Calculated properties

monoclinic Hf5N2 (C2/c), Y at infinite dilution by r2SCAN meta-GGA -> enthalpy of solution of Y 0.70 eV, yttrium solution energy E_sol at saturation 0.82 eV, misfit volume of Y 6.0 Å3